MoZrN2 (P-6m2) by DFT (LDA) -> unit-cell volume 42.45 Å³, number of atoms in the cell 4